Simulation summary

Calculations on Pt2 V1 W1 (Cmmm) with rMS-RPBEl yield a density of states within about 0.2 eV of the Fermi level of 0.765 states/eV per atom and a mean Fermi velocity of 3.933 10⁵ m/s.
Calculations on Li1 Rh2 Sn1 (Fm3̄m) with GAM yield a density of states within about 0.2 eV of the Fermi level of 0.344 states/eV per atom and a mean Fermi velocity of 6.464 10⁵ m/s.
Calculations on Ir1 Mo2 Si3 (P4/mmm) with BEEF-vdW yield a density of states within about 0.2 eV of the Fermi level of 0.637 states/eV per atom.
Calculations on Ga2 Ni3 Zn3 (Pmmm) with HSE06 yield a density of states within about 0.2 eV of the Fermi level of 0.291 states/eV per atom, a shear modulus (Hill average) of 47.74 GPa, a Young's modulus (Hill average) of 128.0 GPa, a Poisson's ratio (Hill average) of 0.341, a longitudinal speed of sound in a polycrystal of 4.845 km/s and a transverse speed of sound in a polycrystal of 2.382 km/s.
Calculations on Au5 Cr2 Pt1 (I4/mmm) with PBEsol+SOC yield a density of states within about 0.2 eV of the Fermi level of 0.560 states/eV per atom, a largest spin moment on one atom of 3.595 μB and a largest orbital moment on one atom, in size of 0.025 μB.
Calculations on Pd1 W1 (P4/nmm) with rev-vdW-DF2 yield a density of states within about 0.2 eV of the Fermi level of 1.086 states/eV per atom and a mean Fermi velocity of 2.716 10⁵ m/s.
With AM05, we obtain for Ca1 Ni2 Sr1 Zn1 (Imm2) (with the lattice vectors of SrCaPd₂Zn) a density of states within about 0.2 eV of the Fermi level of 0.558 states/eV per atom.
With LDA, we obtain for Ca1 Y1 Zn4 (F4̄3m) a density of states within about 0.2 eV of the Fermi level of 0.427 states/eV per atom.
Calculations on Al2 In2 N3 Sb1 (Pmm2) with TM yield a density of states within about 0.2 eV of the Fermi level of 0.196 states/eV per atom.
With HSE06, we obtain for Ag1 Ni3 Sn3 (Cm) (with the lattice vectors of Ni₃CuSn₃) a density of states within about 0.2 eV of the Fermi level of 0.362 states/eV per atom.
Calculations on Mg3Ga (Pm-3m) with PBEsol yield a density of states within about 0.2 eV of the Fermi level of 0.382 states/eV per atom, a mean Fermi velocity of 10.23 10⁵ m/s, a shear modulus (Hill average) of 23.94 GPa, a Young's modulus (Hill average) of 60.95 GPa, an elastic constant C11 of 71.60 GPa and an elastic constant C12 of 31.37 GPa.
Calculations on C1 Ge1 Nb1 Ti1 (P6̄m2) with PBEsol yield a density of states within about 0.2 eV of the Fermi level of 0.561 states/eV per atom, a shear modulus (Hill average) of 89.09 GPa, a Young's modulus (Hill average) of 230.8 GPa, an elastic constant C11 of 268.5 GPa, an elastic constant C12 of 143.7 GPa and an elastic constant C13 of 142.8 GPa.
Calculations on As1 Au1 Se1 (P2₁/m) (4.5 GPa) with HSE06 (remark: doubtful) yield a density of states within about 0.2 eV of the Fermi level of 0.287 states/eV per atom.
With r2SCAN+D3(BJ), we obtain for Ag1 Nb5 (Cmmm) (-3% strain applied along the [100] axis) a density of states within about 0.2 eV of the Fermi level of 0.936 states/eV per atom, an energy relative to the unstrained cell of 7.711 meV/atom and a uniaxial stress, positive in tension of -4.784 GPa.
Calculations on Ag2 Ga2 Y1 (I4/mmm) (2.5 GPa) with HSE06 yield a density of states within about 0.2 eV of the Fermi level of 0.383 states/eV per atom.
Calculations on V2Os (P-3m1) (on the lattice of Nb2Os) with WC yield a density of states within about 0.2 eV of the Fermi level of 0.757 states/eV per atom.
Calculations on Pd1 Ti5 (P4/mmm) with PBEsol yield a density of states within about 0.2 eV of the Fermi level of 1.264 states/eV per atom, a shear modulus (Hill average) of 45.18 GPa, a Young's modulus (Hill average) of 121.5 GPa, an elastic constant C11 of 209.7 GPa, an elastic constant C12 of 62.18 GPa and an elastic constant C13 of 119.3 GPa.
Calculations on Mo1 N2 Ti1 (P6₃/mmc) ([11̄00], [0001] shear strain component = +2.25%) with LAK yield a density of states within about 0.2 eV of the Fermi level of 0.423 states/eV per atom.
With r²SCAN, we obtain for the (112̄0) face of Co1 O6 Pb1 Ru1 (P312) (d_slab = 7.6 Å) (remark: doubtful) a density of states within about 0.2 eV of the Fermi level of 0.252 states/eV per atom, a spin polarisation near the Fermi level of -65.78 % and a largest spin moment on one atom of 1.902 μB.
Calculations on Fe8 Ga1 (I4/mmm) with r²SCAN yield a density of states within about 0.2 eV of the Fermi level of 0.564 states/eV per atom, a spin polarisation near the Fermi level of -41.72 % and a largest spin moment on one atom of 2.772 μB.
With HSE06+D3(BJ), we obtain for Pt2 Se4 Te2 Ti1 (P3̄m1) (+2% strain along [112̄0], no Poisson relaxation) a density of states within about 0.2 eV of the Fermi level of 0.174 states/eV per atom, a spin polarisation near the Fermi level of 54.62 %, a largest spin moment on one atom of 0.312 μB, an energy relative to the unstrained cell of 3.739 meV/atom and a uniaxial stress, positive in tension of 2.917 GPa.
Calculations on Rh1 Ti2 (I4/mmm) with BLYP yield a density of states within about 0.2 eV of the Fermi level of 0.512 states/eV per atom and a mean Fermi velocity of 3.929 10⁵ m/s.
With MS0, we obtain for As1 Cu1 S1 (P3̄m1) a density of states within about 0.2 eV of the Fermi level of 0.265 states/eV per atom.
With PBEsol, we obtain for MnGaGe (P4/nmm) a density of states within about 0.2 eV of the Fermi level of 0.638 states/eV per atom, a spin polarisation near the Fermi level of -54.42 %, a largest spin moment on one atom of 1.762 μB, a magnetocrystalline anisotropy (positive for an easy axis) of 0.085 meV/atom, a magnetocrystalline anisotropy per volume (positive for an easy axis) of 0.948 MJ/m³ and an orbital moment of the most magnetic element of 0.021 μB. Experimentally, MnGaGe (P4/nmm) has an ordered moment of 1.66 μB (Cu2Sb type, for Mn, M(I) site).